First-principles data

DFT (r2SCAN) predicts that Au₃CuPt in C2/c has a Pt-5d N(E_F) per eV per Pt atom of 0.40, a Cu-3d N(E_F) per eV per Cu atom of 0.10 and an Au-5d N(E_F) per eV per Au atom of 0.11.